compound  space group  system  experiment  functional  result
Hf3Cu4Si2  P-62m  (21-31) surface  -  r2SCAN  γ_surf 2.21 J/m2
C7H5Br2NO2  P-1  -  -  r2SCAN+D3(BJ)-ATM  calculated direct gap Eg,dir 2.990 eV
RhAs3  Im-3  -  bulk modulus 130 GPa (skutterudite)  PBE0  bulk elastic modulus 136 GPa
Na2PuSnS4  P2/m  -  -  r2SCAN  average Bader volume of Na 9.5 Å^3; average Bader volume of Pu 20.1 Å^3; average Bader volume of Sn 18.9 Å^3; average Bader volume of S 31.8 Å^3